We ran r2SCAN on Co2Ni6Rh [C2/m] and found that its average QTAIM atomic volume of Co is 10.3 Å^3, its average QTAIM atomic volume of Ni is 10.7 Å^3 and its average QTAIM atomic volume of Rh is 14.4 Å^3.
We ran r2SCAN on TiCr2Mn3 [P4/mmm] and found that its average QTAIM atomic volume of Ti is 11.4 Å^3, its average QTAIM atomic volume of Cr is 13.6 Å^3 and its average QTAIM atomic volume of Mn is 15.6 Å^3.
We ran r2SCAN on Bi2CaInO6 [No. 146] and found that its average QTAIM atomic volume of Ca is 11.9 Å^3, its average QTAIM atomic volume of Bi is 17.8 Å^3, its average QTAIM atomic volume of In is 12.3 Å^3 and its average QTAIM atomic volume of O is 14.7 Å^3.
We ran r2SCAN on In7Sn3 [No. 12] and found that its average QTAIM atomic volume of In is 27.2 Å^3 and its average QTAIM atomic volume of Sn is 29.9 Å^3.